Computed values

When DyHg (Pm-3m) is calculated with HSE (remark: other calculations of this phase find no net moment), the magnetic moment per formula unit is 4.92 μB.

We ran HSE06+D3 on bismuth tellurobromide (P3m1) and found that its magnetic moment per formula unit is 0.00 μB.

When HgAs2 (I4122) is calculated with r²SCAN, the magnetic moment per formula unit is 0.00 μB.

When Ca18Mg5PtO24 (P-1) is calculated with PBE0, the magnetic moment per formula unit is 0.00 μB.

We ran r²SCAN on TiAg3 (Pmmn) and found that its magnetic moment per formula unit is 0.00 μB.

When Zr2BiSb3 (P21/m) is calculated with r²SCAN, the magnetic moment per formula unit is 0.00 μB.

We ran r²SCAN on CsMg2Zn2P3 (P4/mmm) and found that its magnetic moment per formula unit is 0.00 μB.

When Co6AlB6 (Cmmm) is calculated with r²SCAN, the magnetic moment per formula unit is 0.00 μB.

We ran r²SCAN on strontium hexafluorosilicate (R-3) and found that its magnetic moment per formula unit is 0.00 μB.

We ran r²SCAN+rVV10 on lead hydroxide (Pmn21) and found that its magnetic moment per formula unit is 0.00 μB.

When Ni6CuSb (P-6m2) is calculated with r²SCAN, the magnetic moment per formula unit is 0.00 μB.

We ran r²SCAN on Zr5Mo (C2/m) and found that its magnetic moment per formula unit is 0.00 μB.

When Na2Os2O7 (Imma) is calculated with r²SCAN, the magnetic moment per formula unit is 0.00 μB.

We ran r²SCAN+rVV10 on NaLa2RuO6 (P21/c) and found that its magnetic moment per formula unit is 0.00 μB.

When orthorhombic yttrium chromite is calculated with r²SCAN+U, the magnetic moment per formula unit is 0.00 μB.

When Tb2Co2I (P63/mmc) is calculated with r²SCAN (remark: 4f moments left out; the magnetic order is undecided), the magnetic moment per formula unit is 2.8 μB.

We ran r²SCAN on Fe3Co3Ni2 (Fmmm) (remark: another spin order may be lower) and found that its magnetic moment per formula unit is 15.18 μB.

We ran r²SCAN on magnesium nickel hydride (I-42m) and found that its magnetic moment per formula unit is 0.00 μB.

We ran r²SCAN+U on iron(II) molybdate (P-1) and found that its magnetic moment per formula unit is 0.00 μB.

When VW4Re4 (I4/mmm) is calculated with r²SCAN, the magnetic moment per formula unit is 0.00 μB.

When TaFeCo2As2 (Pmc21) is calculated with rMS-RPBEl (remark: another spin order may be lower), the magnetic moment per formula unit is 3.95 μB.

We ran MS-B86bl on Fe7Ga (Fm-3m) and found that its magnetic moment per formula unit is 18.53 μB.

When RbCu16Hg7Ge7PS32 (P-42m) is calculated with r²SCANh, the magnetic moment per formula unit is 0.00 μB.

We ran r²SCAN on La3Rh4Cu4 (Immm) and found that its magnetic moment per formula unit is 0.00 μB.